Formula; Space group; Functional; Result
Hg3Te2S; Cmc2_1; r2SCAN+rVV10; "elastic constant C11 66.4 GPa; elastic constant C12 41.1 GPa; elastic constant C13 34.3 GPa; elastic constant C22 62.8 GPa; elastic constant C23 34.3 GPa; elastic constant C33 80.5 GPa"
CsRbTiS3; C2/m; r2SCAN+rVV10; "elastic constant C44 5.2 GPa; elastic constant C55 13.1 GPa; elastic constant C66 3.9 GPa; elastic constant C15 6.2 GPa; elastic constant C25 -0.1 GPa; elastic constant C35 -1.5 GPa"
Pd4AuB; C2/c; DFT-r2SCAN; "elastic constant C44 52.3 GPa; elastic constant C55 57.3 GPa; elastic constant C66 48.6 GPa; elastic constant C15 2.9 GPa; elastic constant C25 6.7 GPa; elastic constant C35 9.7 GPa"
Bi4Te3Se3; Cm; r2SCAN+rVV10; "elastic constant C44 30.4 GPa; elastic constant C55 18.7 GPa; elastic constant C66 15.1 GPa; elastic constant C15 -2.3 GPa; elastic constant C25 8.3 GPa; elastic constant C35 -11.0 GPa"
Ca2Ir2GaAl3; Cm; DFT-r2SCAN; elastic constant C46 2.9 GPa
vacancy-ordered double perovskite Rb2PdI6; -; r2SCAN+rVV10; "elastic constant C11 21.9 GPa; elastic constant C12 14.0 GPa; elastic constant C44 10.1 GPa"
ScRuIn; I4mm; DFT-r2SCAN; "elastic constant C11 213 GPa; elastic constant C12 92.2 GPa; elastic constant C13 95.4 GPa; elastic constant C33 149 GPa; elastic constant C44 87.3 GPa; elastic constant C66 93.2 GPa"
C21H25NO6; P1; r2SCAN+rVV10; "elastic constant C11 21.8 GPa; elastic constant C12 8.8 GPa; elastic constant C13 9.6 GPa; elastic constant C22 14.3 GPa; elastic constant C23 7.4 GPa; elastic constant C33 12.1 GPa"